NbFeNiAs [Pmm2] by r2SCAN+rVV10 => cell volume V (16 atoms) 227.7 Å³
Sn$_2$Bi$_2$S$_5$ [Cm] by LDA => volume of the conventional unit cell (18 atoms) 456.9 Å³
MgIrRuFeC [Pmmm] by LDA (remark: not the ground state; doubtful) => unit-cell volume 60.26 Å³, number of atoms in the cell 5
Mg$_5$Zn$_6$ [Cmmm] by r²SCAN => unit cell volume (Z = 2) 383.0 Å³
AlPSe$_4$ [I$\bar{4}$] by r2SCAN+rVV10 => conventional cell volume (12 atoms) 310.2 Å³, volume per atom 25.85 Å³
NaLaZr$_2$O$_6$ [Pmma] by r²SCAN => volume of the unit cell (Z = 2) 269.5 Å³
KLaTi$_2$O$_6$ [Amm2] by TPSS => conventional cell volume 242.0 Å³, number of formula units Z 2
CuPt-type InGaP$_2$ by r2SCAN+rVV10 => volume of the conventional unit cell (hexagonal axes) 273.0 Å³, number of formula units Z 3
VTe2 [P-3m1] by rVV10 => unit-cell volume (3 atoms) 80.18 Å³
CsPaF$_6$ [Cmme] by r²SCAN => unit cell volume (32 atoms) 632.6 Å³, volume per atom 19.77 Å³
ordered In$_{0.5}$Ga$_{0.5}$Se [R$\bar{3}$m] by vdW-DF-C09 => unit cell volume (hexagonal axes) 286.4 Å³, number of atoms in the cell 12
TmLa [P$\bar{6}$m2] by PBE => conventional cell volume (2 atoms) 72.12 Å³, volume per atom 36.06 Å³
Bi$_3$SbTe$_6$ [R$\bar{3}$m] by GFN1-xTB (tight binding) => volume of the unit cell (hexagonal axes) 1803 Å³, number of atoms in the cell 60
TaVC [P3m1] by r²SCAN => cell volume 37.08 Å³, number of atoms in the cell 3
ordered In$_{0.5}$Al$_{0.5}$P$_{0.5}$As$_{0.5}$ [Pm] by LDA => unit cell volume (8 atoms) 190.7 Å³, volume per atom 23.84 Å³
B2 CoGa [Pm$\bar{3}$m] by PET-OMat-S (machine-learned potential) => unit cell volume 23.96 Å³, number of atoms in the cell 2
NbFe$_6$Ge$_6$ [P6/mmm] by PET-OMat-S (machine-learned potential) => volume of the unit cell 176.0 Å³, number of formula units Z 1
NbSiC2 [P3m1] by PBE => volume of the conventional unit cell 149.0 Å³, number of atoms in the cell 12
HfCuGe [I4/mmm] by PET-MAD-S 1.6 (machine-learned potential) => volume of the conventional unit cell (12 atoms) 190.0 Å³
Na3AlF6 [P21/c] by r²SCAN => unit cell volume (20 atoms) 230.6 Å³
Ga$_3$AlO$_6$ [R$\bar{3}$] by r²SCAN => unit cell volume (hexagonal axes) 561.0 Å³, number of formula units Z 6
IrCoCuAl [F$\bar{4}$3m] by SOGGA11 => cell volume 207.9 Å³, number of formula units Z 4, volume per atom 12.99 Å³
ordered Al$_{0.5}$In$_{0.25}$Ga$_{0.25}$N [Cm] by r²SCAN => unit cell volume 189.8 Å³, number of atoms in the cell 16
Pb$_2$InNbO$_6$ (lead indium niobate) [Cm] by HSE06 => conventional cell volume 287.4 Å³, number of atoms in the cell 20
Ga$_3$Al$_4$As$_7$ [R3m] by PET-MAD-S 1.6+D3(BJ) (machine-learned potential) => unit-cell volume (hexagonal axes) 945.9 Å³, number of atoms in the cell 42, volume per atom 22.52 Å³
Nb$_5$W [C2/m] by LDA => conventional cell volume 202.4 Å³, number of formula units Z 2
GeSiS [P222$_1$] by r2SCAN+rVV10 => cell volume V 415.3 Å³, number of formula units Z 6
SrFe$_2$OSe$_2$ [Pmmn] by r²SCAN => unit-cell volume 248.8 Å³, number of atoms in the cell 12
Cu$_6$InGa [P$\bar{6}$m2] by SCAN+rVV10 => volume of the conventional unit cell 101.1 Å³, number of formula units Z 1
Pb$_2$Zn$_2$S$_3$Se [P3m1] by PBEsol => unit-cell volume 211.6 Å³, number of formula units Z 1
Ge3Sn3Se2Te4 [C2/m] by PET-MAD-S 1.6 (machine-learned potential) => conventional cell volume (24 atoms) 693.0 Å³
ordered Mg$_{0.25}$Hg$_{0.75}$S$_{0.5}$Se$_{0.5}$ [P3m1] by LDA => volume of the conventional unit cell 207.3 Å³, number of atoms in the cell 8, volume per atom 25.91 Å³